DFT results

monoclinic Cu(VO)₂(PO₄)₂ (P2₁/c, no. 14) was studied in r²SCAN+U, where its magnetic moment per formula unit equals 0.00 μB.
Ta6Ni16Ge7 (Fm-3m) was studied in DFT (r2SCAN), where its magnetic moment equals 0.00 μB per formula unit.
Within HSEsol, orthorhombic K₂CaMgP₂ (Ibam, no. 72) is found to have a net moment per formula unit of 0.00 μB.
Within DFT (r2SCAN), NaYO2 (I41/amd) is found to have a magnetic moment of 0.00 μB per formula unit.
Within DFT (r2SCAN), tetragonal Y₄In (I4/m, no. 87) is found to have a total magnetic moment of 1.86 μB per formula unit.
monoclinic LaMg₂GaO₅ (C2/m, no. 12) was studied in DFT (r2SCAN), where its total magnetic moment per formula unit equals 0.00 μ_B.
Within HSE06+D3, orthorhombic GeSe₃ (Pbcm, no. 57) is found to have a magnetic moment per formula unit of 0.00 μB.
Within DFT (r2SCAN), cubic BAsO₃ (Pa-3, no. 205) is found to have a total magnetic moment of 0.00 μB per formula unit.